DFT results

anti-NiAs-type niobium nitride by PET-MAD-S 1.6 (machine-learned potential) => unit cell volume 42.87 Å³, number of formula units Z 2
niobium pentoxide (Nb₂O₅) (#5) by DFT-r2SCAN => unit cell volume 158.9 Å³, number of atoms in the cell 14
KYTe4 (P4/nbm) by DFT-PBEsol => unit cell volume (12 atoms) 395.2 Å³
KSbO₂ (#15) by DFT-PBEsol => unit cell volume 293.8 Å³, number of atoms in the cell 16
ScTaC2 (R-3m) by DFT-PBEsol => unit cell volume (hexagonal axes, 12 atoms) 137.6 Å³
Al₃SbO₆ (#12) by r2SCAN+rVV10 => unit cell volume 1381 Å³, number of atoms in the cell 120
CaCdAgIn (#216) by DFT-HSE06 => unit cell volume (Z = 4) 367.6 Å³
Cd2SiO4 (Fddd) by BEEF-vdW => unit cell volume (Z = 8) 737.0 Å³
Zn₄Te₃Se (#166) by PET-MAD-S 1.6+D3(BJ) (machine-learned potential) => unit cell volume (hexagonal axes, 48 atoms) 1259 Å³
strontium peroxide (SrO₂) (#139) by r2SCAN+rVV10 => unit cell volume (Z = 2) 82.26 Å³, volume per atom 13.71 Å³
Li₁₀MnFeN₄ (#191) by DFT-r2SCAN => unit cell volume 175.2 Å³, number of formula units Z 1
TaNb₂W₃ (#123) by DFT-PBEsol => unit cell volume 98.89 Å³, number of formula units Z 1
Sr₂CdSb₂ (#36) by PBEsol+D3(BJ) => unit cell volume 612.2 Å³, number of formula units Z 4
NaCl-type boron arsenide by revTPSS => unit cell volume (8 atoms) 95.28 Å³
NbSiC2 (P3m1) by MACE-MPA-0 (machine-learned potential) => unit cell volume (Z = 1) 50.34 Å³, volume per atom 12.58 Å³
Ca₂Pt₄Si₃Sb (#115) by DFT-r2SCAN => unit cell volume 187.0 Å³, number of atoms in the cell 10, volume per atom 18.70 Å³
monoclinic copper germanium sulfide by LAK => unit cell volume 463.4 Å³, number of formula units Z 4, volume per atom 19.31 Å³
LaY₃Cu₄S₄Te₄ (#1) by DFT-PBEsol => unit cell volume 339.6 Å³, number of atoms in the cell 16
Pd12Ag3Sn (P4/mmm) by DFT-PBEsol => unit cell volume (16 atoms) 242.6 Å³
W₅Al₂C₃ (#166) by SevenNet-0 (machine-learned potential) => unit cell volume (hexagonal axes, Z = 3) 385.2 Å³
BaWS₄ (#62) by r2SCAN+rVV10 => unit cell volume (Z = 4) 657.8 Å³, volume per atom 27.41 Å³
CaMg₂As₂ (#164) by DFT-PBEsol => unit cell volume 114.7 Å³, number of formula units Z 1
Fe₂Co₄PbSi (#166) by DFT-PBE => unit cell volume (hexagonal axes) 305.2 Å³, number of formula units Z 3, volume per atom 12.72 Å³
CaScZnGa (#216) by DFT-r2SCAN => unit cell volume (16 atoms) 336.7 Å³
1T-NbSe2 (P-3m1) by r2SCAN+rVV10 => unit cell volume 66.23 Å³, number of formula units Z 1, volume per atom 22.08 Å³
α-quartz silica by PET-OMAD-S+D3(BJ) (machine-learned potential) => unit cell volume 111.1 Å³, number of atoms in the cell 9, volume per atom 12.35 Å³
BaSrZr₂O₆ (#65) by SevenNet-0+D3(BJ) (machine-learned potential) => unit cell volume 294.2 Å³, number of formula units Z 2
LiCaAlF6 (P-31c) by RPBE => unit cell volume (18 atoms) 229.5 Å³, volume per atom 12.75 Å³
HfTa₂N (#129) by DFT-r2SCAN => unit cell volume 120.7 Å³, number of atoms in the cell 8, volume per atom 15.09 Å³
Na₃AuS₂ (#167) by DFT-PBE => unit cell volume (hexagonal axes) 865.1 Å³, number of atoms in the cell 36, volume per atom 24.03 Å³
CsIn₅Te₈ (#119) by DFT-r2SCAN => unit cell volume 1099 Å³, number of formula units Z 2
TiMnZnPb (Pmm2) by DFT-PBEsol => unit cell volume (4 atoms) 67.56 Å³